When LaPd₄CuSb₂ (R3̄m, no. 166) is calculated with r2SCAN meta-GGA, the spectral width of the hyperbolic regime is 0.00 eV and the mean imaginary part of the interband dielectric function from 800 to 2500 nm is 34. We ran r2SCAN meta-GGA on Sc₂Rh₄Ir₂C (I4/mmm, no. 139) and found that its L* (CIELAB colour) is 79, its CIE 1976 a* coordinate is -3, its CIE b* is 2 and its CIELAB chroma C* is 3.